DFT results

## wurtzite BP in P63mc, (10-10) surface, 13.8 Å film
r2SCAN meta-GGA results
E_vac − E_CBM: 4.42 eV